Calculated properties

Ba2YMn3O7 (Pmmm) | DFT-r2SCAN | cell volume V: 177.3 Å³ | number of atoms in the cell: 13
InGaAlP3 (Cm) | DFT-PBE | unit-cell volume: 270.5 Å³ | number of formula units Z: 2 | volume per atom: 22.54 Å³
Ti2V3Rh (R-3m) | r2SCAN+D3(BJ)-ATM | volume of the unit cell (hexagonal axes): 263.4 Å³ | number of atoms in the cell: 18
MnSn3Se4 (Cmmm) | r2SCAN+rVV10 | unit cell volume: 401.0 Å³ | number of formula units Z: 2
AgI (Cmcm) | DFT-r2SCAN | cell volume V: 240.3 Å³ | number of formula units Z: 4 | volume per atom: 30.04 Å³
La2Ir2Ga (Cmce) | DFT-r2SCAN | unit cell volume: 443.4 Å³ | number of atoms in the cell: 20
zinc-blende GaAs (F-43m) | DFT-PBE | conventional cell volume: 191.9 Å³ | number of atoms in the cell: 8
ZrMoN2 (P-3m1) | DFT-r2SCAN | cell volume: 44.43 Å³ | number of atoms in the cell: 4
Hf5VRu4 (P4/mmm) | MACE-MPA-0 (machine-learned potential) (remark: not the ground state) | cell volume V: 172.2 Å³ | number of atoms in the cell: 10 | volume per atom: 17.22 Å³
CdSnSTe (P4/mmm) | DFT-r2SCAN | volume of the unit cell (Z = 1): 106.0 Å³
Na2TlAsSe4 (I-42m) | DFT-PBEsol | unit cell volume: 448.8 Å³ | number of atoms in the cell: 16
C6H5NO2 (P-1) | rVV10 | unit-cell volume (28 atoms): 261.0 Å³
hexagonal FeGe | PBE+D3 | volume of the conventional unit cell: 83.88 Å³ | number of atoms in the cell: 6
double perovskite Ba2ScNbO6 (Fm-3m) | DFT-PBEsol | cell volume V (Z = 4): 551.2 Å³ | volume per atom: 13.78 Å³
Ru2Ir (Cmcm) | r2SCAN+rVV10 | unit cell volume: 163.3 Å³ | number of formula units Z: 4
LaRh3Sn2 (P6/mmm) | DFT-r2SCAN | unit cell volume (Z = 1): 120.5 Å³